* HfN [P63/mmc]: LDA depth of absorption at 30.4 nm by TDDFT 5.3 nm, depth of absorption at 58.4 nm by TDDFT 6.8 nm, reflectance at 30.4 nm by TDDFT 5.49 %, reflectance at 58.4 nm by TDDFT 19.3 %
* Sr2Mn3O8 [C2/m, #12]: r2SCAN+U (remark: the magnetic order is undecided) largest atomic moment 2.66 μB, magnetisation 0.64 T, lead of parallel spins over the best other order 0.0 meV per magnetic atom
* B2PSb [P-4m2], at 4 GPa: PBEsol (remark: without LO-TO splitting) top optical phonon 723 cm⁻¹
* LaNbF8 [Cccm, #66]: HSE06 calculated least direct gap 6.24 eV
* LaBe2H7 [P41212]: r2SCAN volume 8.0 Å³ per atom
* CoB2O4 [Imm2]: r2SCAN energy of formation -2.15 eV per atom
* GaAs (gallium(III) arsenide), +3% uniaxial strain along [001], other dimensions held: PBE energy relative to the unstrained cell 6.215 meV/atom, uniaxial stress, positive in tension 2.746 GPa
* Au (gold): BLYP bulk modulus 102 GPa [lab value: bulk modulus 167 GPa (fcc, 298 K)]
* ThGe3 [Cmcm, #63]: r2SCAN+rVV10 net moment 0.00 μB per atom
* NbAu3 [Cmcm, #63]: r2SCAN density 16.30 g/cm³, energy above competing phases 40 meV/atom, cohesive energy 4.26 eV/atom, states at Fermi level 0.47 per eV per atom
* MgGe2HfO5 [P3m1, #156]: rVV10 volume 15.3 Å³ per atom
* PbTa2O6 [P-31m]: LDA lowest optical phonon at the zone centre (negative if imaginary) 21.12 cm⁻¹